{"formula": "BeAl2O4(010) (Pnma) on top of BeO(11-20) (P6_3mc), lattice match 2", "xc": "r2SCAN+rVV10 with HSE06 band edges", "VBO (BeAl2O4 relative to BeO) [eV]": -0.609, "CBO (BeAl2O4 relative to BeO) [eV]": -1.80}
{"formula": "Ag(O2)F2", "sg": "C2/m", "xc": "r2SCAN+rVV10", "average Bader volume of Ag [Å^3]": 15.7, "average Bader volume of O [Å^3]": 14.7, "average Bader volume of F [Å^3]": 14.0}
{"formula": "La6Co2In", "sg": "C2/m", "xc": "r²SCAN", "E_f [eV/atom]": -0.1}
{"formula": "Ca6NiN5", "sg": "P63/mcm", "xc": "r²SCAN", "Pugh's ductility index (B/G)": 2.34, "longitudinal acoustic velocity [km/s]": 6.60, "transverse sound velocity [km/s]": 3.44, "average acoustic velocity [km/s]": 3.85, "Debye temperature [K]": 448, "minimal lattice thermal conductivity (k_min) [W m⁻¹ K⁻¹]": 1.1}
{"formula": "NiPt2", "sg": "I4/mmm", "xc": "r²SCAN", "total magnetic moment per atom [μB per atom]": 0.6}
{"formula": "C16H26Cl2CoN2O2", "sg": "P-1", "xc": "r2SCAN+rVV10", "paramagnetic Curie–Weiss temperature [K]": -2.6}
{"formula": "Ti6Ir2N", "sg": "C2/m", "xc": "r²SCAN", "imaginary dielectric function ε_2 (interband only) at 0.5 eV": 50, "imaginary dielectric function ε_2 (interband only) at 0.75 eV": 44, "imaginary dielectric function ε_2 (interband only) at 1 eV": 34, "imaginary dielectric function ε_2 (interband only) at 1.25 eV": 30, "imaginary dielectric function ε_2 (interband only) at 1.5 eV": 27, "imaginary dielectric function ε_2 (interband only) at 2 eV": 20}
{"formula": "FrNi(CO3)2", "sg": "R-3", "xc": "HSE", "calculated spin-resolved band gap (one channel) [eV]": 5.44}
{"formula": "CsTl2PuI6", "sg": "P1", "xc": "HSE", "calculated min. direct gap [eV]": 2.51}
{"formula": "Mg3Ga (11-20) surface", "sg": "P-6m2", "case": "t_film = 6.4 Å", "xc": "r²SCAN", "average nearest-neighbor distance ⟨d_NN⟩ [Å]": 2.858, "slab thickness between the outermost nuclei [Å]": 4.678, "shortest interatomic distance [Å]": 2.739}
{"formula": "LuNbO4", "sg": "C2/m", "xc": "r²SCAN", "stiffness coefficient c46 [GPa]": 3.8}
{"formula": "RhAs2", "sg": "P2_1/c", "case": "V_{As} defect, 4e (0.34, 0.63, 0.13)", "xc": "r2SCAN with HSE06 band edges", "zero-phonon transition energy for hole capture by the q = -1 defect [eV]": 0.44, "Franck–Condon shift for hole capture at charge -1 [eV]": 0.05, "peak photon energy emitted if hole capture by the -1 charge state is radiative [eV]": 0.39, "photoluminescence linewidth at 300 K for recombination of a valence-band hole with the defect in charge state -1 [eV]": 0.12}
{"formula": "ZrCl2(0001) (R3m) on top of CdP2(110) (Pna2_1)", "xc": "r2SCAN+rVV10 with HSE06 band edges", "VBO (ZrCl2 relative to CdP2) [eV]": 0.58, "CBO (ZrCl2 relative to CdP2) [eV]": -0.17}
{"formula": "RhAuSb4", "sg": "P2_1/c", "xc": "r²SCAN", "Rh–Sb nearest-neighbor distance [Å]": 2.62, "Au–Sb nearest-neighbor distance [Å]": 2.76}
{"formula": "TiMoPt2", "sg": "P4/mmm", "xc": "r²SCAN", "N(E_F) [per eV per atom]": 0.52}
{"formula": "Ag2ZnNiF6", "sg": "P-1", "xc": "r2SCAN+U", "Ni–F nearest-neighbor distance [Å]": 2.01, "Zn–F nearest-neighbor distance [Å]": 2.02, "Ag–F nearest-neighbor distance [Å]": 2.35}